r2SCAN+rVV10 predicts that K2Se5 (P212121) has a maximum acousto-optic figure of merit M2 for longitudinal waves of 969.60 10⁻¹⁵ s³/kg, a maximum Brillouin figure of merit n⁷p²/(ρv) of 8598.7 10⁻⁹ m² s/kg, an orientation-averaged dn/dp of 152.10 10⁻³ per GPa and a largest stress-optical coefficient of 170.4 per TPa.
r2SCAN+rVV10 gives ordered ZnTe0.5Se0.5 (R3m) a maximum acousto-optic figure of merit M2 for longitudinal waves of 7.57 10⁻¹⁵ s³/kg, a maximum Brillouin figure of merit n⁷p²/(ρv) of 25.1 10⁻⁹ m² s/kg, an orientation-averaged dn/dp of -3.76 10⁻³ per GPa and a largest stress-optical coefficient of 25.7 per TPa.